Compound, Space group, Theory, Remark, Magnetic moment [μB/formula unit]
LiVO2, P63/mmc, DFT-r2SCAN, -, 0.00
CaTi3In2, P4/mmm, DFT-r2SCAN, -, 0.00
Ba3WO6, R-3, DFT-r2SCAN, -, 0.00
Zr7Co3, P63mc, BEEF-vdW, -, 0.00
Na2PdCl4, P4/ncc, DFT-r2SCAN, -, 0.00
Na2SiO3, Cmc21, DFT-r2SCAN, -, 0.00
TbRhIn, P-62m, DFT-PBE, 4f moments left out, 0.00
K2LiAlF6, P63mc, DFT-PBE, -, 0.00